Compound; Symmetry; System; measured; Theory; Remark; Result
amorphous Ge50Sb19S31; -; -; -; r²SCAN with HSE06's shift; a learned potential made the glass; index of refraction (n) for 1550 nm light 4.259
orthorhombic GaZn2Zr2; Cmmm, orthorhombic; -; -; r2SCAN; -; "zz component of the Zr electric-field-gradient tensor in its principal axis system -7.46 ×10²¹ V/m²; EFG asymmetry (Zr) 0.20; absolute value of the nuclear quadrupole coupling constant of zirconium 31.7 MHz; highest ν_NQR(Zr) 9.45 MHz; zz component of the Zn electric-field-gradient tensor in its principal axis system 3.58 ×10²¹ V/m²; EFG asymmetry (Zn) 0.83"
orthorhombic Co3K2S4; Fmmm, orthorhombic; -; -; r2SCAN; -; "DOS effective mass md* of the conduction band 1.4 m_0; effective density of states for electrons at room temperature 4.1e+19 per cm³; energy distance to the next-lowest conduction band with the same spin orientation 0.38 eV; energy distance to the bottom of the conduction band of opposite spin 0.13 eV; hole effective mass mh* 6.6 m_0; density-of-states mass md* for holes 7.6 m_0"
C2/m NbTe2(20-1) on P63/mmc Zr(0001); -; -; -; r²SCAN+rVV10; -; "work of separation W_sep 2.00 J/m²; shortest interfacial contact distance 2.82 Å; contact potential difference (CPD) 0.66 eV"
Ag2TeO4; C2/c; (001) surface, ending in half a plane of Ag over O; -; r2SCAN; -; direction-averaged surface stress (tensile positive) -0.1 N/m
tetragonal ordered MgSn0.5Ge0.5Sb2(105) slab; I-4, tetragonal; -; -; r2SCAN; perhaps lowered by a distortion; surface formation energy 0.59 J/m²
monoclinic C9H11N3O2S; Cc, monoclinic; -; -; r²SCAN+rVV10; -; "C 2p PDOS per atom integrated over occupied states 2.6; normalized first moment of the occupied C 2p projected density of states about the VBM -5.59 eV; H 1s PDOS per atom integrated over occupied states 0.6; normalized first moment of the occupied H 1s projected density of states about the VBM -6.69 eV; O 2p PDOS per atom integrated over occupied states 4.6; normalized first moment of the occupied O 2p projected density of states about the VBM -5.55 eV"
monoclinic ordered Ga0.5Al0.5AsSb2; Cm, monoclinic; -; -; r2SCAN; -; V/N 25.6 Å3/atom
rhombohedral CuGePSe; R3m, rhombohedral; -; -; r2SCAN; -; "solar absorptance of an opaque sample 66 %; visible light transmittance of a 10 nm film 47 %; spectral width of the hyperbolic regime 0.00 eV; mean imaginary part of the interband dielectric function from 800 to 2500 nm 7.5"
tetragonal PtS; -; -; density = 10.292 g/cm³ (cooperite, from unit cell), cohesive energy = 921 kJ/mol, or 4.77 eV per atom (heats of formation); r²SCAN+rVV10; -; "density 10.22 g/cm³; cohesive energy 5.12 eV per atom"
MgAl2SiN4; I-42m; B on Si's site, in the growth that favours it most; -; r²SCAN with HSE06 band edges; further charges may be stable; formation energy with the Fermi level at midgap 2.48 eV
orthorhombic Ni3Rh; Pmmn, orthorhombic; -; -; PBEsol; -; net magnetization 0.74 μ_B/atom
monoclinic Na8P2S; C2/m, monoclinic; -; -; r2SCAN; -; "average atomic basin volume of sodium from Bader analysis 11.0 Å^3; average atomic basin volume of phosphorus from Bader analysis 56.0 Å^3; average atomic basin volume of sulfur from Bader analysis 48.9 Å^3"
monoclinic C6H2Cl2O4; P21/c, monoclinic; pressure: 1.5 GPa; -; r²SCAN+D3(BJ); -; softest optical mode frequency at q = 0 (negative if unstable) 76.27 cm^-1
orthorhombic PdV2; Fmmm, orthorhombic; -; -; PET-MAD-S 1.6 (machine-learned potential); doubtful: it relaxed to a cell whose proportions differ from the given one's by over 8%; softest optical mode frequency at q = 0 (negative if unstable) 30.15 cm^-1
YCu2O4; C2/c; -; -; GW (G0W0 from r²SCAN); -; "quasiparticle weight at the valence band maximum 0.66; Z_CBM 0.66"
monoclinic ScY3S6; P21/m, monoclinic; -; -; HSE06 with spin–orbit coupling; -; "Seebeck coefficient α (undoped, direction of maximum σ, T = 900 K) -635 μV/K; thermoelectric power of the undoped crystal along its second-best conducting axis at 900 K 495 μV/K; zero-doping Seebeck coefficient at 900 K in the third most conductive principal direction -20 μV/K"
orthorhombic AgScGe; Pnma, orthorhombic; -; -; r2SCAN; -; "solar absorptance of an opaque sample 47 %; visible light transmittance of a 10 nm film 20 %; spectral width of the hyperbolic regime 0.00 eV; mean imaginary part of the interband dielectric function from 800 to 2500 nm 21"
alpha-Al2O3; R-3c; C on Al's site next to C on Al's site; -; HSE06; -; "ε(4+/3+) − Ev 0.06 eV; Ec − ε(4+/3+) 8.05 eV; ε(3+/2+) − Ev 0.25 eV; Ec − ε(3+/2+) 7.86 eV"
monoclinic In3Hf2Zn; P2/m, monoclinic; -; -; HSE06; -; computed Eg 0.00 eV
monoclinic Zn8PdNi2; C2/m, monoclinic; -; -; r2SCAN; -; "Im ε_inter at ħω = 3 eV 14; Im ε_inter at ħω = 5 eV 7.4"
2H-CuYO2; -; (0001) biaxial strain, ε = -4.5%; -; HSE06; -; strain along the (0001) plane normal 2.785 %
Sr2Bi2O7; Imma; Bi and Sr on each other's sites, charge: 0; -; r2SCAN; -; energy cost of swapping two nearby atoms 3.47 eV
YCuSe2; C2/m; interstitial Y, in the growth that favours it most; -; r²SCAN with HSE06 band edges; further charges may be stable; formation energy with the Fermi level at midgap 3.55 eV